orthorhombic ScAl2N3 [Amm2, orthorhombic]; DFT (r2SCAN); cell volume 264.9 Å³; number of formula units Z 4
orthorhombic In2Ga3As2Sb3 [Imm2, orthorhombic]; DFT-PBEsol; cell volume 568.3 Å³; number of formula units Z 2
monoclinic Sc4InAl2GaN8 [P2/m, monoclinic]; DFT (r2SCAN); cell volume 169.6 Å³; number of formula units Z 1
Ni3Cu [P4/mmm]; DFT-PBEsol; cell volume 42.38 Å³; number of atoms in the cell 4
orthorhombic RuCoCu2Al2 [Fmm2, orthorhombic]; DFT (r2SCAN); cell volume (Z = 4) 314.1 Å³
monoclinic WMoRu5Ir [C2, monoclinic]; DFT (r2SCAN); cell volume 675.1 Å³; number of atoms in the cell 48; volume per atom 14.06 Å³
orthorhombic CsGdMo2O8 [Pccm, orthorhombic]; DFT (r2SCAN); cell volume 395.0 Å³; number of atoms in the cell 24
InH2F [P4/mmm]; DFT-PBE; cell volume (Z = 1) 62.62 Å³; volume per atom 15.65 Å³
langasite-type La3Ga5HfO14; DFT (r2SCAN); cell volume (Z = 1) 307.7 Å³; volume per atom 13.38 Å³
trigonal Bi4GeTe7 [P-3m1, trigonal]; r²SCAN+D4; cell volume 406.2 Å³; number of atoms in the cell 12
tetragonal CaAg6Pb2 [P4/mmm, tetragonal]; hybrid DFT (HSE06); cell volume 204.2 Å³; number of formula units Z 1
monoclinic Sc4SbTeS3 [Cm, monoclinic]; PET-OMat-S (machine-learned potential); cell volume (Z = 2) 413.8 Å³
cubic RhFe7 [Fm-3m, cubic]; MACE-MPA-0 (machine-learned potential); cell volume (Z = 4) 395.9 Å³
hexagonal gallium(III) sulfide; DFT-PBEsol; cell volume (Z = 6) 640.5 Å³
NaCl-type thorium monoselenide; DFT (r2SCAN); cell volume 209.9 Å³; number of formula units Z 4
cubic CaPdF6 [Fm-3m, cubic]; DFT-PBEsol; cell volume (32 atoms) 563.9 Å³
monoclinic NH4Cu2Mg2Br7 [Pc, monoclinic]; DFT (r2SCAN); cell volume (32 atoms) 712.0 Å³
Li2MgZnAs2 [P-4m2]; hybrid DFT (HSE06); cell volume 110.9 Å³; number of formula units Z 1; volume per atom 18.48 Å³
orthorhombic ZnInAlO4 [Cmcm, orthorhombic]; DFT (r2SCAN); cell volume (28 atoms) 322.3 Å³
rhombohedral Pb2ZrHfO6 [R3m, rhombohedral]; DFT-PBE; cell volume (hexagonal axes) 446.8 Å³; number of formula units Z 3; volume per atom 14.89 Å³
NaS [P-6m2]; PET-MAD-S 1.6 (machine-learned potential); cell volume (4 atoms) 89.37 Å³
Y2ThO4F2 [P-3m1]; DFT (r2SCAN); cell volume 123.3 Å³; number of formula units Z 1
rhombohedral Sc8As3PSe4 [R-3m, rhombohedral]; DFT (r2SCAN); cell volume (hexagonal axes) 973.7 Å³; number of atoms in the cell 48
trigonal SnZn7S7Se [P3m1, trigonal]; PBEsol+D3(BJ); cell volume (16 atoms) 320.8 Å³